1. copper iodide (P4/nmm, tetragonal): PET-OMat-S+D3(BJ) (machine-learned potential) cell volume V (Z = 2) 98.28 Å³
2. Cu6 V1 Zn5 (Cmmm, orthorhombic): r²SCAN cell volume V (24 atoms) 302.9 Å³
3. Ni2 Sn2 Y1 (P21/m, monoclinic): GGA-PBE cell volume V 195.6 Å³, number of atoms in the cell 10
4. ferric arsenate (P21/c, monoclinic): r2SCAN+U cell volume V (12 atoms) 117.2 Å³, volume per atom 9.770 Å³
5. YAP (yttrium orthoaluminate): BEEF-vdW cell volume V 210.0 Å³, number of formula units Z 4
6. chalcopyrite magnesium silicon phosphide: GGA-PBE cell volume V 338.5 Å³, number of formula units Z 4
7. In1 W1 (Pm-3m, cubic): r²SCAN cell volume V 35.81 Å³, number of formula units Z 1, volume per atom 17.91 Å³
8. Au1 Cu1 Li1 P1 Se4 (I-4, tetragonal): r²SCAN cell volume V 355.9 Å³, number of atoms in the cell 16, volume per atom 22.24 Å³
9. Al1 Ga5 N3 P3 (P3m1, trigonal): GGA-PBEsol cell volume V 186.4 Å³, number of formula units Z 1
10. Al1 Cu1 S4 Zn2 (I-4, tetragonal): HSE06 cell volume V (16 atoms) 308.8 Å³
11. Al3 Y4 Zn1 (P4/mmm, tetragonal): r²SCAN cell volume V (Z = 1) 185.7 Å³, volume per atom 23.21 Å³
12. Ga2Al3As5 (R3m): PET-MAD-S 1.6 (machine-learned potential) cell volume V (hexagonal axes) 686.3 Å³, number of formula units Z 3
13. YCuO2 (Pmmn): r2SCAN+U cell volume V 106.2 Å³, number of formula units Z 2
14. As2 In5 N2 Sb1 (R3m, rhombohedral): GGA-PBEsol cell volume V (hexagonal axes) 707.2 Å³, number of atoms in the cell 30, volume per atom 23.57 Å³
15. C1 Hf2 Mg1 (R3m, rhombohedral): GGA-PBEsol cell volume V (hexagonal axes) 214.2 Å³, number of atoms in the cell 12, volume per atom 17.85 Å³
16. Ni1 Sc1 Zn1 (Pnma, orthorhombic): GGA-PBE cell volume V (12 atoms) 188.4 Å³, volume per atom 15.70 Å³
17. W2S3Se (Cm): PBE+D3(BJ) cell volume V 215.5 Å³, number of formula units Z 2
18. InGa3S6 (Cm): r2SCAN+rVV10 cell volume V 422.4 Å³, number of atoms in the cell 20, volume per atom 21.12 Å³
19. Cd1 Hg4 S5 (I-4m2, tetragonal): PET-OMAD-S (machine-learned potential) cell volume V 504.0 Å³, number of formula units Z 2
20. Bi1 F1 Mg1 Sr1 (P4/nmm, tetragonal): r2SCAN+rVV10 cell volume V 191.8 Å³, number of atoms in the cell 8
21. HgZn2S2Se (R3m): r²SCAN cell volume V (hexagonal axes, Z = 3) 405.9 Å³
22. Na2 Pb1 Tc1 (P-6m2, hexagonal): r²SCAN cell volume V (80 atoms) 2001 Å³
23. Cd1 Hg1 Se3 Zn1 (Cc, monoclinic): Stillinger-Weber (force field) cell volume V (Z = 4) 626.2 Å³
24. C10H11N3O4 (P-1, triclinic): r2SCAN+rVV10 cell volume V 490.6 Å³, number of formula units Z 2, volume per atom 8.760 Å³
25. hexagonal tantalum disilicide: GGA-PBE cell volume V 131.3 Å³, number of formula units Z 3, volume per atom 14.59 Å³
26. bromosilane (Pmn21, orthorhombic): HSE06+D3 cell volume V 197.0 Å³, number of formula units Z 2
27. Ag1 Rb1 Te1 (P-6m2, hexagonal): GGA-PBEsol cell volume V 100.9 Å³, number of formula units Z 1
28. In4S4TeSe (Imm2): LDA cell volume V 585.3 Å³, number of formula units Z 2
29. Mn2CoGe (F-43m): GGA-PBEsol (remark: doubtful) cell volume V 180.2 Å³, number of formula units Z 4
30. LaSe2 (P4/nmm): vdW-DF-cx cell volume V 150.1 Å³, number of atoms in the cell 6
31. Mo2 Si6 Ti1 (C222, orthorhombic): GGA-PBE cell volume V (18 atoms) 247.2 Å³, volume per atom 13.73 Å³
32. Ba3 O3 Sb2 (P63mc, hexagonal): r²SCAN cell volume V 433.3 Å³, number of formula units Z 2